PBEsol gives Cs2PbHgCl6 (Fm-3m) a volume of the unit cell of 1283 Å³ and a number of formula units Z of 4. PBEsol predicts that Sn2HfSiO8 (Cmm2) has a unit cell volume (Z = 2) of 265.9 Å³.